α-LiFeO2-type lithium indate by r2SCAN+rVV10 (remark: doubtful: it includes the strain energy of another functional's geometry) → ΔEf -2.0 eV atom⁻¹
zirconium(IV) fluoride (P2₁/c) by r²SCAN → ΔEf -4.0 eV atom⁻¹ [lab value: ZrF4 (monoclinic, C2/c): formation enthalpy = -1911.3 kJ/mol (298 K)]
B₂Hf₃Ir₅ (P4/mbm) by r²SCAN → ΔEf -0.9 eV atom⁻¹
Ba₂BeP₂ (Ibam) by r2SCAN+rVV10 → ΔEf -1.1 eV atom⁻¹
Sr2HfZrO6 (Fm-3m) by r²SCAN → ΔEf -3.6 eV atom⁻¹
CrPRu (Pnma) by DFT-LDA → ΔEf -0.5 eV atom⁻¹
H₈IrLi (I4̄) by r2SCAN+D4 → ΔEf -0.1 eV atom⁻¹
AlN₂W (P3m1) by optB86b-vdW (remark: doubtful: it includes the strain energy of another functional's geometry) → ΔEf -0.8 eV atom⁻¹
Cu₃FeMnS₄ (I4̄2m) by r²SCAN → ΔEf -0.5 eV atom⁻¹
Au₃La₄Si₃Zn₄ (Amm2) by r²SCAN → ΔEf -0.7 eV atom⁻¹
PtB (P63/mmc) by r²SCAN → ΔEf -0.1 eV atom⁻¹
Co₃Sb₄Zr₃ (Fdd2) by r²SCAN → ΔEf -0.5 eV atom⁻¹
Po₂Rb₆S (P6̄2m) by r2SCAN+rVV10 → ΔEf -1.1 eV atom⁻¹
tetraberyllium boride (P3̄m1) by r²SCAN → ΔEf 0.3 eV atom⁻¹ [lab value: Be4B (P4/nmm): formation enthalpy = -18.8 kcal/mol (298 K)]
F₆LaTl (C2/m) by r²SCAN → ΔEf -3.2 eV atom⁻¹
Co₃Sc₂Si (R3̄m) by GGA-PBE → ΔEf -0.6 eV atom⁻¹
Al₃Rh₂Sc (P4/mmm) by r²SCAN → ΔEf -0.9 eV atom⁻¹
MnRhTe (F4̄3m) by GGA-PBE → ΔEf -0.2 eV atom⁻¹
BAl2As2Sb (I-4m2) by PET-OMAD-S+D3(BJ) (machine-learned potential) → ΔEf 0.1 eV atom⁻¹
Zn3O2Se (Cmc21) by HSE → ΔEf -1.2 eV atom⁻¹
C₇Y₄ (P2₁/c) by r²SCAN → ΔEf -0.4 eV atom⁻¹
K₂MgO₆Si₂ (I4̄2m) by r²SCAN → ΔEf -2.8 eV atom⁻¹
CaMg₄Sb₂Te₂ (R3̄m) by rev-vdW-DF2 → ΔEf -0.8 eV atom⁻¹
InN₃ScY (I4mm) by GGA-PBEsol → ΔEf -1.2 eV atom⁻¹